Simulation summary

r²SCAN+rVV10 run on Al2GeTe (No. 122) finished: r2SCAN full-QHA average linear CTE at 300 K = 6.1 ×10⁻⁶ K⁻¹, fraction of the positive contribution to thermal expansion canceled by modes with negative Grüneisen parameters at 300 K (r2SCAN) = 17 %, largest principal thermal expansion coefficient at 300 K calculated with r2SCAN = 6.5 ×10⁻⁶ K⁻¹, lowest linear thermal expansion coefficient in any direction at 300 K (r2SCAN) = 4.9 ×10⁻⁶ K⁻¹, minimum axial CTE at 300 K (r2SCAN+vdW) = 4.9 ×10⁻⁶ K⁻¹